Computed values

According to r2SCAN, YAg3Zn8 in P3m1 has a formation energy relative to the convex hull of 82 meV atom⁻¹, an E_coh of 2.18 eV atom⁻¹, a density of states at the Fermi energy of 0.38 per eV per atom, a Sommerfeld constant without mass enhancement of 10.7 mJ/(mol K²) and a density of 8.05 g/cm³. According to r²SCAN+rVV10, BaPdSnSb in Cmcm has a formation energy relative to the convex hull of 12 meV atom⁻¹, an E_coh of 4.10 eV atom⁻¹, a density of states at the Fermi energy of 0.41 per eV per atom, a Sommerfeld constant without mass enhancement of 3.88 mJ/(mol K²), a density of 7.26 g/cm³ and a formation energy E_f calculated with spin–orbit coupling (SOC) of -0.866 eV atom⁻¹. At the r2SCAN level, VIr2Zn2 in Cmmm shows a formation energy relative to the convex hull of 65 meV atom⁻¹, an E_coh of 4.74 eV atom⁻¹, a density of states at the Fermi energy of 0.51 per eV per atom, a Sommerfeld constant without mass enhancement of 6.00 mJ/(mol K²), a density of 13.07 g/cm³ and a formation energy E_f calculated with spin–orbit coupling (SOC) of -0.355 eV atom⁻¹. According to r2SCAN, La₂NiRh₃Sb₄ in P4̄m2 has a formation energy relative to the convex hull of 13 meV atom⁻¹, an E_coh of 4.78 eV atom⁻¹, a density of states at the Fermi energy of 0.62 per eV per atom, a Sommerfeld constant without mass enhancement of 14.6 mJ/(mol K²), a density of 8.73 g/cm³ and a formation energy E_f calculated with spin–orbit coupling (SOC) of -0.876 eV atom⁻¹. According to r2SCAN, Cu6As in R-3m has a formation energy relative to the convex hull of 65 meV atom⁻¹, an E_coh of 3.68 eV atom⁻¹, a density of states at the Fermi energy of 0.24 per eV per atom, a Sommerfeld constant without mass enhancement of 3.99 mJ/(mol K²) and a density of 8.82 g/cm³. In the lab, Cu6As (algodonite, P63/mmc) shows a density of 8.38 g/cm³ (specific gravity). At the r2SCAN level, MnCoRuSn in F-43m shows a formation energy relative to the convex hull of 39 meV atom⁻¹, an E_coh of 4.52 eV atom⁻¹, a density of states at the Fermi energy of 0.31 per eV per atom, a Sommerfeld constant without mass enhancement of 2.92 mJ/(mol K²), a density of 9.55 g/cm³ and a formation energy E_f calculated with spin–orbit coupling (SOC) of -0.143 eV atom⁻¹. At the r2SCAN level, Sc₂InSn in P4/mmm shows a formation energy relative to the convex hull of 61 meV atom⁻¹, an E_coh of 4.01 eV atom⁻¹, a density of states at the Fermi energy of 0.59 per eV per atom, a Sommerfeld constant without mass enhancement of 5.56 mJ/(mol K²), a density of 6.00 g/cm³ and a formation energy E_f calculated with spin–orbit coupling (SOC) of -0.582 eV atom⁻¹. According to r2SCAN, Ca₂Pd₃P₄ in I4/mmm has a formation energy relative to the convex hull of 150 meV atom⁻¹, an E_coh of 4.13 eV atom⁻¹, a density of states at the Fermi energy of 0.37 per eV per atom, a Sommerfeld constant without mass enhancement of 7.74 mJ/(mol K²) and a density of 5.32 g/cm³. According to r2SCAN, Fe₃₁Si₁₂ in P321 has a formation energy relative to the convex hull of 62 meV atom⁻¹, an E_coh of 4.83 eV atom⁻¹, a density of states at the Fermi energy of 0.65 per eV per atom, a Sommerfeld constant without mass enhancement of 65.8 mJ/(mol K²) and a density of 6.86 g/cm³. According to r2SCAN, Ca₂Pd₃Si in R3̄m has a formation energy relative to the convex hull of 0.0 meV atom⁻¹, an E_coh of 4.35 eV atom⁻¹, a density of states at the Fermi energy of 0.24 per eV per atom, a Sommerfeld constant without mass enhancement of 3.36 mJ/(mol K²) and a density of 6.51 g/cm³. According to r²SCAN+rVV10, Ag6BiCl12 in R-3 has a formation energy relative to the convex hull of 64 meV atom⁻¹, an E_coh of 2.66 eV atom⁻¹, a density of states at the Fermi energy of 0.60 per eV per atom, a Sommerfeld constant without mass enhancement of 27.0 mJ/(mol K²), a density of 4.18 g/cm³ and a formation energy E_f calculated with spin–orbit coupling (SOC) of -0.678 eV atom⁻¹. At the r²SCAN+rVV10 level, Ta2NbTe2S4 in P3m1 shows a formation energy relative to the convex hull of 119 meV atom⁻¹, an E_coh of 5.45 eV atom⁻¹, a density of states at the Fermi energy of 0.64 per eV per atom, a Sommerfeld constant without mass enhancement of 13.59 mJ/(mol K²), a density of 6.92 g/cm³ and a formation energy E_f calculated with spin–orbit coupling (SOC) of -0.921 eV atom⁻¹. At the r2SCAN level, Ca₃La₂Rh₂ in C2/m shows a formation energy relative to the convex hull of 7 meV atom⁻¹, an E_coh of 4.03 eV atom⁻¹, a density of states at the Fermi energy of 0.46 per eV per atom, a Sommerfeld constant without mass enhancement of 7.63 mJ/(mol K²) and a density of 4.71 g/cm³. According to r²SCAN+U, Eu₄NiRe₂O₁₂ in R3m has a formation energy relative to the convex hull of 121 meV atom⁻¹, a density of states at the Fermi energy of 0.64 per eV per atom, a Sommerfeld constant without mass enhancement of 28.5 mJ/(mol K²), a density of 8.65 g/cm³ and a formation energy E_f calculated with spin–orbit coupling (SOC) of -2.509 eV atom⁻¹. At the r2SCAN level, Ti₁₂NbSn₃ in Pmmm shows a formation energy relative to the convex hull of 30 meV atom⁻¹, an E_coh of 4.76 eV atom⁻¹, a density of states at the Fermi energy of 0.98 per eV per atom, a Sommerfeld constant without mass enhancement of 36.8 mJ/(mol K²), a density of 5.91 g/cm³ and a formation energy E_f calculated with spin–orbit coupling (SOC) of -0.232 eV atom⁻¹. At the r2SCAN level, YSc₂Ir₃ in P4/mmm shows a formation energy relative to the convex hull of 24 meV atom⁻¹, an E_coh of 6.60 eV atom⁻¹, a density of states at the Fermi energy of 0.29 per eV per atom, a Sommerfeld constant without mass enhancement of 4.08 mJ/(mol K²), a density of 11.85 g/cm³ and a formation energy E_f calculated with spin–orbit coupling (SOC) of -0.991 eV atom⁻¹. According to r2SCAN, LaAu₃Zn₂ in Cmcm has a formation energy relative to the convex hull of 33 meV atom⁻¹, an E_coh of 3.44 eV atom⁻¹, a density of states at the Fermi energy of 0.37 per eV per atom, a Sommerfeld constant without mass enhancement of 5.28 mJ/(mol K²), a density of 11.77 g/cm³ and a formation energy E_f calculated with spin–orbit coupling (SOC) of -0.603 eV atom⁻¹. At the r2SCAN level, Sc₅Rh₃ in Cmmm shows a formation energy relative to the convex hull of 103 meV atom⁻¹, an E_coh of 5.28 eV atom⁻¹, a density of states at the Fermi energy of 0.34 per eV per atom, a Sommerfeld constant without mass enhancement of 6.48 mJ/(mol K²) and a density of 6.14 g/cm³. At the r2SCAN level, Y6Mg5Sb in Cmmm shows a formation energy relative to the convex hull of 41 meV atom⁻¹, an E_coh of 3.27 eV atom⁻¹, a density of states at the Fermi energy of 0.78 per eV per atom, a Sommerfeld constant without mass enhancement of 22.0 mJ/(mol K²), a density of 3.97 g/cm³ and a formation energy E_f calculated with spin–orbit coupling (SOC) of -0.288 eV atom⁻¹. According to r²SCAN+rVV10, K₂Cu₂Cl₅ in Ima2 has a formation energy relative to the convex hull of 0.0 meV atom⁻¹, an E_coh of 3.30 eV atom⁻¹, a density of states at the Fermi energy of 0.37 per eV per atom, a Sommerfeld constant without mass enhancement of 7.83 mJ/(mol K²) and a density of 2.90 g/cm³. According to r2SCAN, YFeB₂ in Pnma has a formation energy relative to the convex hull of 61 meV atom⁻¹, an E_coh of 5.71 eV atom⁻¹, a density of states at the Fermi energy of 0.27 per eV per atom, a Sommerfeld constant without mass enhancement of 2.60 mJ/(mol K²) and a density of 5.84 g/cm³. At the r²SCAN+rVV10 level, BiAlSe₂ in R3̄m shows a formation energy relative to the convex hull of 71 meV atom⁻¹, an E_coh of 3.60 eV atom⁻¹, a density of states at the Fermi energy of 0.12 per eV per atom, a Sommerfeld constant without mass enhancement of 1.16 mJ/(mol K²), a density of 6.59 g/cm³ and a formation energy E_f calculated with spin–orbit coupling (SOC) of -0.663 eV atom⁻¹. At the r2SCAN level, MoRh2Pt in Amm2 shows a formation energy relative to the convex hull of 29 meV atom⁻¹, an E_coh of 5.81 eV atom⁻¹, a density of states at the Fermi energy of 0.87 per eV per atom, a Sommerfeld constant without mass enhancement of 8.24 mJ/(mol K²), a density of 14.31 g/cm³ and a formation energy E_f calculated with spin–orbit coupling (SOC) of -0.259 eV atom⁻¹. According to r2SCAN, Mg₆RhAg₂ in P3̄m1 has a formation energy relative to the convex hull of 65 meV atom⁻¹, an E_coh of 2.57 eV atom⁻¹, a density of states at the Fermi energy of 0.36 per eV per atom, a Sommerfeld constant without mass enhancement of 7.74 mJ/(mol K²) and a density of 4.68 g/cm³. According to r2SCAN, Cu₅Ga in C2/m has a formation energy relative to the convex hull of 7 meV atom⁻¹, an E_coh of 3.79 eV atom⁻¹, a density of states at the Fermi energy of 0.29 per eV per atom, a Sommerfeld constant without mass enhancement of 4.08 mJ/(mol K²) and a density of 9.00 g/cm³. According to r²SCAN+rVV10, RbGa₂Bi₂ in I4/mmm has a formation energy relative to the convex hull of 14 meV atom⁻¹, an E_coh of 2.62 eV atom⁻¹, a density of states at the Fermi energy of 0.13 per eV per atom, a Sommerfeld constant without mass enhancement of 1.55 mJ/(mol K²), a density of 6.51 g/cm³ and a formation energy E_f calculated with spin–orbit coupling (SOC) of -0.201 eV atom⁻¹. According to r2SCAN, CaLaCu₂Ge₄ in Amm2 has a formation energy relative to the convex hull of 28 meV atom⁻¹, an E_coh of 4.22 eV atom⁻¹, a density of states at the Fermi energy of 0.30 per eV per atom, a Sommerfeld constant without mass enhancement of 5.76 mJ/(mol K²) and a density of 6.30 g/cm³. At the r2SCAN level, Zr₃Fe₂In₃ in P6̄2m shows a formation energy relative to the convex hull of 91 meV atom⁻¹, an E_coh of 4.45 eV atom⁻¹, a density of states at the Fermi energy of 0.40 per eV per atom, a Sommerfeld constant without mass enhancement of 7.60 mJ/(mol K²) and a density of 7.74 g/cm³. According to r2SCAN, Y₂ScCu in P4mm has a formation energy relative to the convex hull of 83 meV atom⁻¹, an E_coh of 4.10 eV atom⁻¹, a density of states at the Fermi energy of 0.93 per eV per atom, a Sommerfeld constant without mass enhancement of 8.72 mJ/(mol K²) and a density of 4.73 g/cm³. According to r2SCAN, Pd₆AgAu₅ in P2/m has a formation energy relative to the convex hull of 12 meV atom⁻¹, an E_coh of 3.81 eV atom⁻¹, a density of states at the Fermi energy of 0.48 per eV per atom, a Sommerfeld constant without mass enhancement of 13.4 mJ/(mol K²), a density of 14.86 g/cm³ and a formation energy E_f calculated with spin–orbit coupling (SOC) of -0.105 eV atom⁻¹. According to r2SCAN, V₈Ru in I4/mmm has a formation energy relative to the convex hull of 3 meV atom⁻¹, an E_coh of 5.02 eV atom⁻¹, a density of states at the Fermi energy of 1.28 per eV per atom, a Sommerfeld constant without mass enhancement of 27.27 mJ/(mol K²) and a density of 7.12 g/cm³. At the r2SCAN level, La₅Co₂Te in I4/mcm shows a formation energy relative to the convex hull of 98 meV atom⁻¹, an E_coh of 4.33 eV atom⁻¹, a density of states at the Fermi energy of 0.82 per eV per atom, a Sommerfeld constant without mass enhancement of 15.52 mJ/(mol K²), a density of 6.95 g/cm³ and a formation energy E_f calculated with spin–orbit coupling (SOC) of -0.411 eV atom⁻¹.